crystal; symmetry; case; functional; result
cubic Cu3Ce3Sb4; I-43d; temperature: 600 K; r2SCAN; "percentage ratio of third-order to harmonic forces under classical thermal sampling 24; Γ_4ph as a percentage of Γ_total for heat-carrying phonons 10; tunnelling contribution as a percentage of thermal conductivity 20"
BiS2; C2/m; at 300 K; r2SCAN+rVV10; "percentage ratio of third-order to harmonic forces under classical thermal sampling 20; Γ_4ph as a percentage of Γ_total for heat-carrying phonons 12; tunnelling contribution as a percentage of thermal conductivity 8"
monoclinic CoI2O6; P21; temperature: 600 K; r2SCAN; "percentage ratio of third-order to harmonic forces under classical thermal sampling 23; Γ_4ph as a percentage of Γ_total for heat-carrying phonons 16; tunnelling contribution as a percentage of thermal conductivity 34"
rhombohedral AlFeF6; R-3; temperature: 300 K; r2SCAN+U; "percentage ratio of third-order to harmonic forces under classical thermal sampling 17; Γ_4ph as a percentage of Γ_total for heat-carrying phonons 9; tunnelling contribution as a percentage of thermal conductivity 4"
tetragonal Sr4LiSi4N8F; P4nc; temperature: 600 K; r2SCAN; "percentage ratio of third-order to harmonic forces under classical thermal sampling 19; Γ_4ph as a percentage of Γ_total for heat-carrying phonons 10; tunnelling contribution as a percentage of thermal conductivity 26"
tetragonal MnSrAsF; P4/nmm; temperature: 300 K; r2SCAN; "percentage ratio of third-order to harmonic forces under classical thermal sampling 20; Γ_4ph as a percentage of Γ_total for heat-carrying phonons 7; tunnelling contribution as a percentage of thermal conductivity 2"
Mn2VSbO6; P21/c; at 300 K; r2SCAN+U; "percentage ratio of third-order to harmonic forces under classical thermal sampling 15; Γ_4ph as a percentage of Γ_total for heat-carrying phonons 17; tunnelling contribution as a percentage of thermal conductivity 12"
CuIrF6; P-1; at 300 K; r2SCAN; "percentage ratio of third-order to harmonic forces under classical thermal sampling 18; Γ_4ph as a percentage of Γ_total for heat-carrying phonons 9; tunnelling contribution as a percentage of thermal conductivity 5"
β-BeLi2SiO4; -; temperature: 600 K; r2SCAN; "percentage ratio of third-order to harmonic forces under classical thermal sampling 22; Γ_4ph as a percentage of Γ_total for heat-carrying phonons 8; tunnelling contribution as a percentage of thermal conductivity 8"
orthorhombic Nb2BaO6; Pbam; temperature: 300 K; r2SCAN; "percentage ratio of third-order to harmonic forces under classical thermal sampling 14; Γ_4ph as a percentage of Γ_total for heat-carrying phonons 8; tunnelling contribution as a percentage of thermal conductivity 17"
kyawthuite (BiSbO4); -; temperature: 300 K; r2SCAN; "percentage ratio of third-order to harmonic forces under classical thermal sampling 13; Γ_4ph as a percentage of Γ_total for heat-carrying phonons 10; tunnelling contribution as a percentage of thermal conductivity 4"
A15 Cr; -; temperature: 600 K; r2SCAN; "percentage ratio of third-order to harmonic forces under classical thermal sampling 13; Γ_4ph as a percentage of Γ_total for heat-carrying phonons 17; tunnelling contribution as a percentage of thermal conductivity 2"
monoclinic VCsS2; C2/c; temperature: 300 K; r2SCAN+rVV10; "percentage ratio of third-order to harmonic forces under classical thermal sampling 19; Γ_4ph as a percentage of Γ_total for heat-carrying phonons 15; tunnelling contribution as a percentage of thermal conductivity 4"
orthorhombic Pd3Cs2Se4; Fmmm; temperature: 300 K; r2SCAN+rVV10; "percentage ratio of third-order to harmonic forces under classical thermal sampling 22; Γ_4ph as a percentage of Γ_total for heat-carrying phonons 13; tunnelling contribution as a percentage of thermal conductivity 4"
cubic GaIrFeTi; F-43m; temperature: 600 K; r2SCAN; "percentage ratio of third-order to harmonic forces under classical thermal sampling 17; Γ_4ph as a percentage of Γ_total for heat-carrying phonons 7; tunnelling contribution as a percentage of thermal conductivity 1"
tetragonal Pd9Mn7; I4/mmm; temperature: 600 K; r2SCAN; "percentage ratio of third-order to harmonic forces under classical thermal sampling 25; Γ_4ph as a percentage of Γ_total for heat-carrying phonons 13"
rhombohedral FeBr3; R-3; temperature: 600 K; r2SCAN+U+rVV10; "percentage ratio of third-order to harmonic forces under classical thermal sampling 27; Γ_4ph as a percentage of Γ_total for heat-carrying phonons 17; tunnelling contribution as a percentage of thermal conductivity 15"
monoclinic Mg2Te2O7; Cm; temperature: 600 K; r2SCAN; "percentage ratio of third-order to harmonic forces under classical thermal sampling 20; Γ_4ph as a percentage of Γ_total for heat-carrying phonons 20; tunnelling contribution as a percentage of thermal conductivity 31"
orthorhombic La2Te2S; Cmc21; temperature: 600 K; r2SCAN+rVV10; "percentage ratio of third-order to harmonic forces under classical thermal sampling 27; Γ_4ph as a percentage of Γ_total for heat-carrying phonons 12; tunnelling contribution as a percentage of thermal conductivity 14"
LBO (LiB3O5); Pna21; temperature: 600 K; r2SCAN; "percentage ratio of third-order to harmonic forces under classical thermal sampling 17; Γ_4ph as a percentage of Γ_total for heat-carrying phonons 18; tunnelling contribution as a percentage of thermal conductivity 32"
LiCo(SO4)F; P-1; at 300 K; r2SCAN+U; "percentage ratio of third-order to harmonic forces under classical thermal sampling 15; Γ_4ph as a percentage of Γ_total for heat-carrying phonons 19; tunnelling contribution as a percentage of thermal conductivity 12"
Ba3Rh(CN)3; P63/m; at 300 K; r2SCAN; percentage ratio of third-order to harmonic forces under classical thermal sampling 19
rhombohedral Bi6SeO12; R-3; temperature: 300 K; r2SCAN; "percentage ratio of third-order to harmonic forces under classical thermal sampling 16; Γ_4ph as a percentage of Γ_total for heat-carrying phonons 15; tunnelling contribution as a percentage of thermal conductivity 27"
rhombohedral PtSr3O6; R-3; temperature: 300 K; r2SCAN; "percentage ratio of third-order to harmonic forces under classical thermal sampling 16; Γ_4ph as a percentage of Γ_total for heat-carrying phonons 4; tunnelling contribution as a percentage of thermal conductivity 6"
CdSnAsP; R3m; at 600 K; r2SCAN+rVV10; "percentage ratio of third-order to harmonic forces under classical thermal sampling 26; Γ_4ph as a percentage of Γ_total for heat-carrying phonons 36; tunnelling contribution as a percentage of thermal conductivity 2"
orthorhombic YBO2Se; Cmc21; temperature: 300 K; r2SCAN; percentage ratio of third-order to harmonic forces under classical thermal sampling 13
Cs3(B12H12)Br; R-3m; at 300 K; r2SCAN; percentage ratio of third-order to harmonic forces under classical thermal sampling 16
cubic Cu3Er3Sb4; I-43d; temperature: 600 K; r2SCAN; "percentage ratio of third-order to harmonic forces under classical thermal sampling 25; Γ_4ph as a percentage of Γ_total for heat-carrying phonons 9; tunnelling contribution as a percentage of thermal conductivity 19"
rhombohedral MnZnF6; R-3; temperature: 600 K; r2SCAN+U; "percentage ratio of third-order to harmonic forces under classical thermal sampling 25; Γ_4ph as a percentage of Γ_total for heat-carrying phonons 20; tunnelling contribution as a percentage of thermal conductivity 18"
monoclinic HfF4; P21/c; temperature: 600 K; r2SCAN; "percentage ratio of third-order to harmonic forces under classical thermal sampling 21; Γ_4ph as a percentage of Γ_total for heat-carrying phonons 9; tunnelling contribution as a percentage of thermal conductivity 25"
beta-PbO; -; temperature: 300 K; r2SCAN+rVV10; "percentage ratio of third-order to harmonic forces under classical thermal sampling 18; Γ_4ph as a percentage of Γ_total for heat-carrying phonons 10; tunnelling contribution as a percentage of thermal conductivity 7"
rhombohedral Ti2MnZnO6; R3; temperature: 300 K; r2SCAN+U; "percentage ratio of third-order to harmonic forces under classical thermal sampling 15; Γ_4ph as a percentage of Γ_total for heat-carrying phonons 14; tunnelling contribution as a percentage of thermal conductivity 10"